Q: What does r²SCAN give for AuGaY2 (space group Amm2) (remark: doubtful: the cell and its end members may not have kept one structure)?
A: The alloy formation enthalpy from the Cmcm parent compounds YGa and YAu is 29.73 meV atom⁻¹.